Calculated properties

When RhZn5 (Cmmm) is calculated with DFT (r2SCAN), the bulk modulus is 127 GPa.